Task: estimate the PET-OMAD-S (machine-learned potential) result for Y2CS (R3m).
Answer: formation energy -1.29 eV/atom

Q: What does r2SCAN give for MgRhBi (F-43m)?
A: The formation energy is -0.34 eV/atom.

Q: What does r2SCAN+U give for Cu2NiSiO5 (C2/m)?
A: The formation energy is -1.65 eV/atom.

Q: What does PBEsol give for InGa5BSb7 (R3m)?
A: The formation energy is 0.05 eV/atom.

Task: estimate the HSE06 result for ScTiNi (Pnma).
Answer: formation energy -0.38 eV/atom

Q: What does r2SCAN+U give for ZnMnSiO4 (Cmcm)?
A: The formation energy is -2.41 eV/atom.

Q: What does MACE-MPA-0 (machine-learned potential) give for Ba2Pd3 (R-3m)?
A: The formation energy is -0.44 eV/atom.

Task: estimate the r2SCAN result for C1b MnCoSb.
Answer: formation energy -0.14 eV/atom

Task: estimate the r2SCAN result for PdSe (P42/m).
Answer: formation energy -0.39 eV/atom

Q: What does r2SCAN+rVV10 give for Li3NpPu2Te6 (C2/m)?
A: The formation energy is -1.31 eV/atom.

Task: estimate the r2SCAN result for Sr2Pd2Pb (C2/c).
Answer: formation energy -0.68 eV/atom

Q: What does HSE06 give for SrCa2Cu (P4mm) (remark: doubtful: it includes the strain energy of another functional's geometry)?
A: The formation energy is 0.03 eV/atom.

Q: What does r2SCAN give for MoPt3 (C2/m)?
A: The formation energy is -0.32 eV/atom.

Task: estimate the r2SCAN result for ScCrRu2C (P4/mmm).
Answer: formation energy -0.28 eV/atom

Q: What does SevenNet-0 (machine-learned potential) give for IrCu5 (Cmmm)?
A: The formation energy is 0.09 eV/atom.

Q: What does r2SCAN+rVV10 give for BeAl2Ge2As4 (C2)?
A: The formation energy is -0.36 eV/atom.

Q: What does HSE06 give for Y4BSeS2 (Imma) (ordered, space group Imma, 46% unlike pairs) (remark: doubtful: it includes the strain energy of another functional's geometry)?
A: The formation energy is -1.76 eV/atom.

Q: What does PET-MAD-S 1.6 (machine-learned potential) give for Ti5InAl4 (P4/mmm)?
A: The formation energy is -0.41 eV/atom.

Task: estimate the RPA@r2SCAN result for Nb3ZnPt4 (I4/mmm).
Answer: formation energy -0.53 eV/atom

Q: What does SevenNet-l3i5 (machine-learned potential) give for SrMgAsO4F (C2/c)?
A: The formation energy is -2.50 eV/atom.

Q: What does r2SCAN give for NbNi2Si2 (I4/mmm)?
A: The formation energy is -0.60 eV/atom.

Q: What does r2SCAN give for TiTe (P4/nmm) (remark: doubtful: it includes the strain energy of another functional's geometry)?
A: The formation energy is -0.77 eV/atom.

Q: What does HSE06 give for BeMg3STe3 (R3m)?
A: The formation energy is -0.97 eV/atom.

Q: What does PET-OMat-S (machine-learned potential) give for YTlPbI6 (P312)?
A: The formation energy is -1.15 eV/atom.

Task: estimate the r2SCAN+D4 result for Bi6Po2Te4Se3 (C2/m).
Answer: formation energy -0.33 eV/atom

Q: What does HSE06 give for La3Al5O12 garnet?
A: The formation energy is -3.31 eV/atom.

Q: What does LDA give for Mg2Cd5STe6 (Cm) (remark: doubtful: it includes the strain energy of another functional's geometry)?
A: The formation energy is -0.52 eV/atom.

Task: estimate the r2SCAN+rVV10 result for SnSi2Te6 (C2/c).
Answer: formation energy -0.03 eV/atom

Task: estimate the r2SCAN result for PaPtCuSi2 (I-4m2).
Answer: formation energy -0.76 eV/atom

Q: What does SCAN+rVV10 give for HfZr3SnO10 (R3m) (remark: doubtful: it includes the strain energy of another functional's geometry)?
A: The formation energy is -3.41 eV/atom.

Task: estimate the r2SCAN result for Y3Co2Pb3 (C2/m).
Answer: formation energy -0.31 eV/atom

Q: What does r2SCAN+U give for NiP2O7 (P-1)?
A: The formation energy is -1.82 eV/atom.